At the PBEsol+DMFT level, Sc₃VCo₄ in P4/mmm, No. 123 shows a largest lasting moment of a d shell in the paramagnet of 0.393 μB, a largest instantaneous moment of a d shell of 1.903 μB and a mass enhancement of the quasiparticles of 1.554.
At the PBEsol+DMFT level, NbCo₂NiSi₅ in P3m1, No. 156 shows a largest lasting moment of a d shell in the paramagnet of 0.038 μB, a largest instantaneous moment of a d shell of 1.722 μB and a mass enhancement of the quasiparticles of 1.092.
According to PBEsol+DMFT, HfNi₆Ge₆ in P6/mmm, No. 191 has a largest lasting moment of a d shell in the paramagnet of 0.065 μB, a largest instantaneous moment of a d shell of 0.984 μB and a mass enhancement of the quasiparticles of 1.195.
According to PBEsol+DMFT, 1T-VSe₂ in P3̄m1, No. 164 (under 0.5 GPa) has a largest lasting moment of a d shell in the paramagnet of 0.643 μB, a largest instantaneous moment of a d shell of 1.944 μB and a mass enhancement of the quasiparticles of 1.627.
According to PBEsol+DMFT, PtNi₇ in P6̄m2, No. 187 (-1.2% (0001) biaxial strain) has a largest lasting moment of a d shell in the paramagnet of 0.446 μB, a largest instantaneous moment of a d shell of 1.050 μB and a mass enhancement of the quasiparticles of 2.270.
At the PBEsol+DMFT level, Ti₄C₂GeCd in P6̄m2, No. 187 shows a largest lasting moment of a d shell in the paramagnet of 0.096 μB, a largest instantaneous moment of a d shell of 1.567 μB and a mass enhancement of the quasiparticles of 1.113.
At the PBEsol+DMFT level, an In_Mg center in Mg₂Fe₃P in R3̄m, No. 166 (doped with 12.5% indium) (remark: not the ground state) shows a largest lasting moment of a d shell in the paramagnet of 1.279 μB and a largest instantaneous moment of a d shell of 2.042 μB.
At the PBEsol+DMFT level, Pd₄Co₃CuO₈ in R3̄m, No. 166 shows a largest lasting moment of a d shell in the paramagnet of 1.756 μB and a largest instantaneous moment of a d shell of 1.824 μB.
According to PBEsol+DMFT, FeRh₄ in I4/m, No. 87 (remark: not the ground state) has a largest lasting moment of a d shell in the paramagnet of 2.531 μB and a largest instantaneous moment of a d shell of 2.811 μB.
At the PBEsol+DMFT level, Fe₂PdNi₅ in Pbam, No. 55 shows a largest lasting moment of a d shell in the paramagnet of 2.649 μB and a largest instantaneous moment of a d shell of 2.832 μB.
At the PBEsol+DMFT level, the CoNi₃ (112̄0) surface in R3̄m, No. 166 (4.9 Å thick film) shows a largest lasting moment of a d shell in the paramagnet of 1.582 μB, a largest instantaneous moment of a d shell of 1.862 μB and a mass enhancement of the quasiparticles of 3.782.
At the PBEsol+DMFT level, β-Mn-type Mo₃Al₂C shows a largest lasting moment of a d shell in the paramagnet of 0.141 μB and a largest instantaneous moment of a d shell of 1.756 μB.